Sr₄Pd₅P₅ (Cmcm); DFT (PBEsol); a-axis plasma energy: 4.2 eV; ωp (E ∥ b): 2.7 eV; ħω_p,c: 2.3 eV